Pd₃Ni₄Co [I4/mmm, No. 139] | r²SCAN+SOC | spin part of the magnetisation: 0.73 T
Co₂₅Si₉ [P-3, No. 147] | r2SCAN | average QTAIM charge of Co: -0.12 e | average QTAIM charge of Si: 0.33 e